First-principles data

BaSnF₄ (No. 123)
functional: SevenNet-l3i5 (machine-learned potential)
conventional cell volume: 111.9 Å³
number of atoms in the cell: 6

alpha-quartz SiO₂
functional: PBE+D3(BJ)
conventional cell volume (Z = 3): 110.8 Å³
volume per atom: 12.31 Å³

half-Heusler MnPtSn (No. 216)
functional: hybrid DFT (HSE06)
conventional cell volume: 244.6 Å³
number of atoms in the cell: 12
volume per atom: 20.38 Å³

KTlRe2O8 (P21)
functional: DFT (r2SCAN)
conventional cell volume (Z = 2): 444.2 Å³